* Cu3MgFe2O8 [R-3m], (01-12) surface, ending in Fe over CuMgO4: r2SCAN work function φ 4.9 eV
* fluorite-type purple gold, Al vacancy (v_{Al}) diffusion, path: the easiest: r2SCAN on a learned potential's paths activation barrier for hopping 1.07 eV
* P63/mmc Nb4AlC3(0001) on P63/mmc Ru(0001): r2SCAN+rVV10 work of separation W_sep 5.47 J m-2, shortest nearest-neighbor distance across the interface 2.55 angstrom, CPD -0.538 eV
* P4/mmm TiAl(101) on Fm-3m CdO(100): r2SCAN+rVV10 with HSE06 band edges (remark: this method failed a lab check: a barrier's change between two metals on one substrate) φ_Bn -1.17 eV, φ_Bp 2.05 eV
* Nb4AlSiC2 [P-6m2]: HISS+SOC density of states within about 0.2 eV of the Fermi energy 0.255 states/eV per atom
* VRhIr [Cmcm]: r2SCAN avg. Bader vol. (V) 9.0 Å^3, avg. Bader vol. (Rh) 14.4 Å^3, avg. Bader vol. (Ir) 17.5 Å^3
* Ba3Pd3Zn [Cmcm]: r2SCAN V_zz(Zn) 8.30 ×10²¹ V/m², η_Q(Zn) 0.77, abs(C_Q) for Zn 24.5 MHz, position of the highest-frequency peak in the zinc NQR spectrum 6.72 MHz
* TiMnRhGe [F-43m], -0.8% biaxial strain in the (001) plane: r2SCAN lowest Γ-point phonon frequency excluding acoustic modes (imaginary reported as negative) 216.8 cm⁻¹
* Sr2RhRuO8 [P1]: r2SCAN elastic modulus c11 70.4 GPa, elastic modulus c12 43.5 GPa, elastic modulus c13 46.1 GPa, elastic modulus c22 123 GPa, elastic modulus c23 51.3 GPa, elastic modulus c33 122 GPa
* CrV3O9 [C2/c]: r2SCAN+U net magnetization 0.0 μB per atom
* chalcopyrite magnesium silicon arsenide: r2SCAN+rVV10 ρ 3.62 g/cm³, formation energy with respect to competing phases -21 meV/atom, E_coh 3.60 eV/atom
* AgIn5Se8 [P-42m], In on Ag's site, in the growth that favours it most: r2SCAN+rVV10 with HSE06 band edges (remark: further charges may be stable) energy of formation for net charge +2 with the electron chemical potential at the VBM -1.64 eV, energy of formation for net charge +1 with the electron chemical potential at the VBM -0.52 eV, energy of formation for net charge 0 with the electron chemical potential at the VBM 0.65 eV
* La3V2N6 [I4/mmm]: r2SCAN phonon free energy F_ph(50 K) 61 meV/atom, phonon free energy F_ph(100 K) 59 meV/atom, phonon free energy F_ph(200 K) 49 meV/atom, phonon free energy F_ph(298 K) 31 meV/atom, phonon free energy F_ph(600 K) -61 meV/atom, phonon free energy F_ph(1000 K) -239 meV/atom
* Ba2Zn2As2O [P63/mmc]: r2SCAN hydrostatic pressure coefficient of the energy gap 60.7 meV/GPa, calculated band gap volume deformation potential -3.56 eV, calculated dE_g^dir/d ln V -3.56 eV, bulk modulus 58.7 GPa
* Ca11AlBi9 [Iba2]: r2SCAN+rVV10 ΔE_f -1.0 eV/atom
* OsSbSe [P21/c], missing Os atom (VOs): HSE06 (remark: further charges may be stable) trap level E_t − E_v (0/1+) 0.68 eV, trap depth E_c − E_t (0/1+) 1.11 eV, trap level E_t − E_v (1-/0) 0.81 eV, trap depth E_c − E_t (1-/0) 0.98 eV, trap level E_t − E_v (2-/1-) 0.91 eV, trap depth E_c − E_t (2-/1-) 0.88 eV
* In8SbAs7(111) slab [F-43m], outermost layer 4 In, subsurface SbAs3: r2SCAN+rVV10 work function φ 3.3 eV
* HfZrCu2Ga2 [P-6m2]: r2SCAN real relative permittivity (n² − k²) at 633 nm 0.04, ε_2 at 633 nm 19
* MgGaAl3 [P21/m]: r2SCAN unscreened Drude plasma frequency ħω_p 7.04 eV, smallest principal Drude plasma energy ħω_p 5.96 eV, energy of the lowest-lying plasmon 14.33 eV, Q_LSP (−ε′/ε″) at 633 nm 1.0, solar-weighted absorptance of an optically thick sample 17 %, luminous transmittance of a 10 nm thick film 9 %
* TlFe2S2(150) slab [Cmcm], outermost layer S, subsurface TlFe2, from the bulk band edges: HSE06 surface electron affinity 3.5 eV
* Mg2HfO4 [C2/m]: r2SCAN shifted to the HSE06 gap n_∞ 1.76, high-frequency dielectric constant 3.11, real part of the complex refractive index at 589 nm 1.79, birefringence in the long-wavelength limit 0.102, optical anisotropy Δn (589 nm) 0.109, Abbe number V_d 48
* ZrCuGa [P63/mmc]: r2SCAN free-carrier plasma frequency 4.49 eV, RMS Fermi velocity 4.09 ×10⁵ m/s, ρ_0λ product 11.0 ×10⁻¹⁶ Ω m², lowest plasma frequency ω_p 4.36 eV, ħω_p (max) 4.74 eV, ρλ product along the best axis 9.08 ×10⁻¹⁶ Ω m²
* NaPu3Cl8 [R-3m]: r2SCAN+rVV10 net magnetization 1.4 μB per atom
* Pb6S5Se [C2/m]: HSE06 d_min(Se–first shell) 3.046 angstrom, d_max from Se to its first coordination shell 3.057 angstrom
* Ba2CoN2 [I4/mmm]: SevenNet-0 (machine-learned potential) atomic volume 22 Å³ per atom
* Cu6AgSn [P-6m2]: r2SCAN real relative permittivity (n² − k²) at 633 nm -17, ε_2 at 633 nm 9.6
* fergusonite YNbO4 [C2/c], Ti on Nb's site: r2SCAN with HSE06 band edges (remark: further charges may be stable) N_unpaired (q = +2) 1, N_unpaired (q = 0) 1, N_unpaired (q = -1) 0.00
* La4Y3 [Immm]: r2SCAN d ln μ/d ln V of the magnetic moment μ 1.97, bulk modulus 27.8 GPa
* InGa5Sb6 [P3m1], -1% biaxial strain in the (10-10) plane: r2SCAN+D3(BJ) (remark: doubtful: the gap is so narrow that the bands may be crossed or inverted) calculated energy band gap 0.1 eV
* ZrReSi [P-62m]: r2SCAN real relative permittivity (n² − k²) at 633 nm 25, ε_2 at 633 nm 21
* Li2Pt(IO3)6 [P3], Li-on-Pt antisite defect (LiPt), chemical potential limit: equilibrium with host decomposition phases: r2SCAN with HSE06 band edges (remark: further charges may be stable) E_form (E_F at midgap) 1.38 eV
* LaIrO3 [Pnma]: r2SCAN ΔE_f -2.2 eV/atom